{"compound": "rhombohedral K1 P3 Zn4", "space_group": "R-3m, rhombohedral", "method": "LAK", "unit-cell volume (hexagonal axes, 24 atoms) [Å³]": 493.4, "volume per atom [Å³]": 20.56}
{"compound": "rhombohedral As1 Cd1 Ge1 P1", "space_group": "R3m, rhombohedral", "method": "PET-OMAD-S (machine-learned potential)", "unit-cell volume (hexagonal axes, 12 atoms) [Å³]": 289.2, "volume per atom [Å³]": 24.10}